r²SCAN gives the lanthanum cerium tantalum nitride LaCeTaN4 (Cmcm) a ΔE_hull of 40 meV per atom, a cohesive energy Ec of 6.54 eV/atom, a density of 8.37 g/cc and a formation enthalpy with spin-orbit coupling of -1.543 eV/atom.

GAM predicts that the rubidium vanadium selenide Rb2VSe5 (C2) (remark: not the ground state) has a net magnetization of 0.1 μB/atom.

r2SCAN with spin–orbit coupling predicts that free carriers (electrons) in orthorhombic La2TiO5 has a maximum S²σ/τ at 300 K of 9.1 ×10¹⁰ W/(m K² s), a maximum S²σ/τ at 600 K of 15 ×10¹⁰ W/(m K² s) and a maximum S²σ/τ at 900 K of 20 ×10¹⁰ W/(m K² s).

HSE06 predicts that the zinc tin sulfide Zn3SnS4 (I-42m) has a lowest q = 0 optical phonon frequency ν_opt (minus sign if imaginary) of 58.63 cm-1.